Simulation summary

Sr3WN4 (Pmn21), Sr vacancy, site 2a at 0 0.14 0, in the growth that favours it most | r2SCAN with HSE06 band edges | defect formation energy of the -1 charge state for E_F at the valence band edge: 5.18 eV | defect formation energy of the -2 charge state for E_F at the valence band edge: 6.30 eV